Calculated properties

FeB-type TiB, point defect v$_{\mathrm{Ti}}^{0}$, in the titanium-rich limit by r2SCAN => unrelaxed formation energy 5.33 eV, change of net moment 0.0 μB
ThCr2Si2-type Pd$_2$SrSb$_2$, point defect v$_{\mathrm{Pd}}^{0}$, in the palladium-rich limit by r2SCAN => unrelaxed formation energy 0.85 eV, change of net moment 0.0 μB
CoMoB [Pnma], point defect v$_{\mathrm{Mo}}^{0}$, in the molybdenum-rich limit by r2SCAN => unrelaxed formation energy 4.28 eV
Y2Cr2C3 [C2/m], neutral Cr vacancy, Cr-rich by r2SCAN => unrelaxed formation energy 3.70 eV, change of net moment 3.7 μB